First-principles data

Formula, Symmetry, Theory, Volume [Å³ per atom]
SrMg6In2, P4/mmm, r2SCAN, 25.8